rhombohedral BaZrO3 (barium zirconium oxide) (R-3c), Dy at the Ba position, at the defect's most favorable μ limit | r²SCAN with HSE06 band edges (remark: further charges may be stable) | ΔEf(q = +1) with the Fermi energy at the VBM: -2.71 eV | ΔEf(q = 0) with the Fermi energy at the VBM: 1.99 eV
trigonal Mg2Na14Te9 (P-3), interstitial H atom, at the defect's most favorable μ limit | r²SCAN+rVV10 with HSE06 band edges | ΔEf(q = +1) with the Fermi energy at the VBM: 0.47 eV | ΔEf(q = 0) with the Fermi energy at the VBM: 2.40 eV | ΔEf(q = -1) with the Fermi energy at the VBM: 3.83 eV
orthorhombic MgCu2SiSe2S2 (Fmm2), P at the Si position, at the defect's most favorable μ limit | r²SCAN with HSE06 band edges | ΔEf(q = +1) with the Fermi energy at the VBM: 0.64 eV | ΔEf(q = 0) with the Fermi energy at the VBM: 2.00 eV | ΔEf(q = -1) with the Fermi energy at the VBM: 3.61 eV | ΔEf(q = -2) with the Fermi energy at the VBM: 6.05 eV | ΔEf(q = -3) with the Fermi energy at the VBM: 8.70 eV
trigonal Mg2BaP2 (P-3m1), Ba self-interstitial, at the defect's most favorable μ limit | r²SCAN+rVV10 with HSE06 band edges (remark: further charges may be stable) | ΔEf(q = +2) with the Fermi energy at the VBM: 0.27 eV | ΔEf(q = +1) with the Fermi energy at the VBM: 1.95 eV | ΔEf(q = 0) with the Fermi energy at the VBM: 3.70 eV
cubic Cu3TaTe4 (copper tantalum telluride) (P-43m), Mg at the Cu position, at the defect's most favorable μ limit | r²SCAN+rVV10 with HSE06 band edges (remark: further charges may be stable) | ΔEf(q = +1) with the Fermi energy at the VBM: 0.38 eV | ΔEf(q = 0) with the Fermi energy at the VBM: 1.58 eV
tetragonal AlSr2BaO4F (I4/mcm), S at the F position, at the defect's most favorable μ limit | r²SCAN with HSE06 band edges | ΔEf(q = 0) with the Fermi energy at the VBM: 3.81 eV | ΔEf(q = -1) with the Fermi energy at the VBM: 4.84 eV
hexagonal Sc2O2S (scandium oxysulphide) (P63/mmc), Ni at the Sc position, at the defect's most favorable μ limit | r²SCAN with HSE06 band edges | ΔEf(q = +1) with the Fermi energy at the VBM: 3.00 eV | ΔEf(q = 0) with the Fermi energy at the VBM: 2.99 eV | ΔEf(q = -1) with the Fermi energy at the VBM: 3.32 eV | ΔEf(q = -2) with the Fermi energy at the VBM: 6.01 eV | ΔEf(q = -3) with the Fermi energy at the VBM: 9.37 eV
CoSb2-type rhodium diphosphide, Se at the P position, Wyckoff position 4e (0.34, 0.62, 0.13), at the chemical potential limit most favorable to the defect | r²SCAN with HSE06 band edges (remark: further charges may be stable) | ΔEf(q = +1) with the Fermi energy at the VBM: 0.05 eV | ΔEf(q = 0) with the Fermi energy at the VBM: 0.84 eV
cubic Bi4Au3La3 (I-43d), Bi self-interstitial, at the defect's most favorable μ limit | r²SCAN+rVV10 with HSE06 band edges | ΔEf(q = +5) with the Fermi energy at the VBM: 2.44 eV | ΔEf(q = +4) with the Fermi energy at the VBM: 2.05 eV | ΔEf(q = +3) with the Fermi energy at the VBM: 2.00 eV | ΔEf(q = +2) with the Fermi energy at the VBM: 2.29 eV | ΔEf(q = +1) with the Fermi energy at the VBM: 2.71 eV | ΔEf(q = 0) with the Fermi energy at the VBM: 3.46 eV
AgCu2PS4 (I-42m), Cu on Ag's site, in the growth that favours it most | r²SCAN with HSE06 band edges | ΔEf(q = +2) with the Fermi energy at the VBM: 0.92 eV | ΔEf(q = +1) with the Fermi energy at the VBM: 0.43 eV | ΔEf(q = 0) with the Fermi energy at the VBM: 0.21 eV | ΔEf(q = -1) with the Fermi energy at the VBM: 2.83 eV | ΔEf(q = -2) with the Fermi energy at the VBM: 4.95 eV
monoclinic C7H7LiO4 (P21/c), H vacancy, Wyckoff 4e, x = 0.29, y = 0.58, z = 0.42, equilibrated with the competing phases the compound would decompose into | r²SCAN+rVV10 with HSE06 band edges | ΔEf(q = +1) with the Fermi energy at the VBM: 2.61 eV | ΔEf(q = 0) with the Fermi energy at the VBM: 2.29 eV | ΔEf(q = -1) with the Fermi energy at the VBM: 4.03 eV
orthorhombic LaV2O9I (Pbcm), Tm at the La position, chemical potentials set by the host's decomposition products | r²SCAN with HSE06 band edges | ΔEf(q = -2) with the Fermi energy at the VBM: 8.75 eV
orthorhombic NbCsB2O6 (Pmn21), F at the O position, 2a (0, 0.94, 0.39), allowed μi giving the lowest defect ΔHf | r²SCAN with HSE06 band edges (remark: further charges may be stable; Its formation energy is below zero at every Fermi level, so either the crystal takes up this defect in bulk, or a competing phase that would limit it isn't listed) | ΔEf(q = +1) with the Fermi energy at the VBM: -3.83 eV | ΔEf(q = 0) with the Fermi energy at the VBM: -0.13 eV
trigonal Zn2SrAs2 (P-3m1), Li at the Zn position, at the defect's most favorable μ limit | r²SCAN with HSE06 band edges | ΔEf(q = 0) with the Fermi energy at the VBM: 0.09 eV | ΔEf(q = -1) with the Fermi energy at the VBM: 0.11 eV
rhombohedral Al4CdSb4S (R3m), Mg at the Al position, 3a (0, 0, 0.39), allowed μi giving the lowest defect ΔHf | r²SCAN+rVV10 with HSE06 band edges (remark: further charges may be stable) | ΔEf(q = 0) with the Fermi energy at the VBM: 1.89 eV | ΔEf(q = -1) with the Fermi energy at the VBM: 1.99 eV
rhombohedral AgBS2 (R3c), P at the S position, Wyckoff site 18b, x = 0.13, y = 0.02, z = 0.12, growth conditions minimizing the defect formation energy | r²SCAN with HSE06 band edges (remark: further charges may be stable) | ΔEf(q = 0) with the Fermi energy at the VBM: 2.05 eV | ΔEf(q = -1) with the Fermi energy at the VBM: 2.80 eV
Al7BN8 (Cm), Sn on Al's site, site 4b at 0.34 0.24 0.17, in the growth that favours it most | r²SCAN with HSE06 band edges | ΔEf(q = +1) with the Fermi energy at the VBM: -0.60 eV | ΔEf(q = 0) with the Fermi energy at the VBM: 3.28 eV | ΔEf(q = -1) with the Fermi energy at the VBM: 7.34 eV
orthorhombic Sc2CaS4 (Pnma), Zr at the Sc position, Wyckoff position 4c at (0.09, 0.25, 0.9), growth conditions giving the defect its lowest formation energy | r²SCAN with HSE06 band edges | ΔEf(q = +1) with the Fermi energy at the VBM: -1.60 eV | ΔEf(q = 0) with the Fermi energy at the VBM: 0.39 eV | ΔEf(q = -1) with the Fermi energy at the VBM: 3.19 eV
o-trizirconium tetranitride, Zr self-interstitial, chemical potentials set by the host's decomposition products | r²SCAN with HSE06 band edges | ΔEf(q = +2) with the Fermi energy at the VBM: 2.82 eV
Cs2GeCl6 (Fm-3m), As on Ge's site, in the growth that favours it most | r²SCAN+rVV10 with HSE06 band edges | ΔEf(q = +1) with the Fermi energy at the VBM: -0.53 eV | ΔEf(q = 0) with the Fermi energy at the VBM: 0.73 eV | ΔEf(q = -1) with the Fermi energy at the VBM: 2.96 eV
wurtzite magnesium selenide, vanadium at the Mg position, at the defect's most favorable μ limit | r²SCAN+rVV10 with HSE06 band edges | ΔEf(q = +3) with the Fermi energy at the VBM: -0.27 eV | ΔEf(q = +2) with the Fermi energy at the VBM: -0.71 eV | ΔEf(q = +1) with the Fermi energy at the VBM: -0.66 eV | ΔEf(q = 0) with the Fermi energy at the VBM: 1.32 eV | ΔEf(q = -1) with the Fermi energy at the VBM: 5.21 eV
monoclinic MgTeO4 (P2/c), Mg vacancy, chemical potentials set by the host's decomposition products | r²SCAN with HSE06 band edges (remark: further charges may be stable) | ΔEf(q = +3) with the Fermi energy at the VBM: 3.17 eV | ΔEf(q = +2) with the Fermi energy at the VBM: 3.60 eV | ΔEf(q = +1) with the Fermi energy at the VBM: 4.62 eV | ΔEf(q = -1) with the Fermi energy at the VBM: 6.36 eV | ΔEf(q = -2) with the Fermi energy at the VBM: 8.38 eV
monoclinic SrPTe3 (P21/c), N at the P position, at the defect's most favorable μ limit | r²SCAN+rVV10 with HSE06 band edges | ΔEf(q = +2) with the Fermi energy at the VBM: 2.29 eV | ΔEf(q = +1) with the Fermi energy at the VBM: 2.46 eV | ΔEf(q = 0) with the Fermi energy at the VBM: 2.84 eV | ΔEf(q = -1) with the Fermi energy at the VBM: 4.16 eV | ΔEf(q = -2) with the Fermi energy at the VBM: 5.59 eV
monoclinic BaSb2Se4 (P21/c), Ba vacancy, Wyckoff position 4e (0.16, 0.19, 0.11), at the chemical potential limit most favorable to the defect | r²SCAN+rVV10 with HSE06 band edges | ΔEf(q = +2) with the Fermi energy at the VBM: 0.93 eV | ΔEf(q = +1) with the Fermi energy at the VBM: 1.84 eV | ΔEf(q = 0) with the Fermi energy at the VBM: 1.04 eV | ΔEf(q = -2) with the Fermi energy at the VBM: 1.82 eV
MgZn2O3 (Imm2), F on O's site, site 2b at 0 0.5 0.74, in the growth that favours it most | r²SCAN with HSE06 band edges | ΔEf(q = +1) with the Fermi energy at the VBM: -1.90 eV | ΔEf(q = 0) with the Fermi energy at the VBM: 1.24 eV
monoclinic Sn3SrS4 (Pm), Li at the Sr position, at the defect's most favorable μ limit | r²SCAN+rVV10 with HSE06 band edges | ΔEf(q = 0) with the Fermi energy at the VBM: 0.50 eV | ΔEf(q = -1) with the Fermi energy at the VBM: 0.50 eV
defect chalcopyrite zinc selenogallate, N at the Se position, at the defect's most favorable μ limit | r²SCAN with HSE06 band edges (remark: further charges may be stable) | ΔEf(q = +2) with the Fermi energy at the VBM: 3.29 eV | ΔEf(q = +1) with the Fermi energy at the VBM: 3.47 eV | ΔEf(q = 0) with the Fermi energy at the VBM: 2.58 eV | ΔEf(q = -1) with the Fermi energy at the VBM: 3.44 eV
kesterite copper zinc tin selenide, Al at the Zn position, at the defect's most favorable μ limit | r²SCAN with HSE06 band edges | ΔEf(q = +1) with the Fermi energy at the VBM: -0.16 eV | ΔEf(q = 0) with the Fermi energy at the VBM: 0.61 eV
Li3SmSb2 (P-3m1), Sn on Sb's site, in the growth that favours it most | r²SCAN with HSE06 band edges (remark: further charges may be stable) | ΔEf(q = -1) with the Fermi energy at the VBM: 0.20 eV
MgHg2S3 (Cmc21), Mg vacancy, in the growth that favours it most | r²SCAN+rVV10 with HSE06 band edges (remark: further charges may be stable) | ΔEf(q = +4) with the Fermi energy at the VBM: -0.88 eV | ΔEf(q = +2) with the Fermi energy at the VBM: -0.06 eV | ΔEf(q = +1) with the Fermi energy at the VBM: 1.08 eV | ΔEf(q = 0) with the Fermi energy at the VBM: 1.60 eV | ΔEf(q = -2) with the Fermi energy at the VBM: 3.62 eV
triclinic Mo10Ag6O33 (P-1), Cd at the Ag position, chemical potentials from equilibrium with the compound's decomposition products, position 2i, (x, y, z) = (0.49, 0.45, 0.76) | r²SCAN with HSE06 band edges (remark: further charges may be stable) | ΔEf(q = +1) with the Fermi energy at the VBM: -1.21 eV
tetragonal HgCuAgSiSe4 (I-4), Sr at the Ag position, at the defect's most favorable μ limit | r²SCAN with HSE06 band edges (remark: further charges may be stable) | ΔEf(q = +1) with the Fermi energy at the VBM: 0.82 eV | ΔEf(q = 0) with the Fermi energy at the VBM: 1.67 eV